| compound | space group | functional | GaAs–GaP mixing energy (F-43m endmembers as reference) [meV per atom] |
|---|---|---|---|
| cubic ordered GaAs0.25P0.75 | P-43m | LDA | 6.322 |